According to r2SCAN+rVV10, Zn2P2Se6 (C2/m) has a mean Bader effective charge Q_B of Zn of 0.88 e, a mean Bader effective charge Q_B of P of 0.41 e and a mean Bader effective charge Q_B of Se of -0.43 e.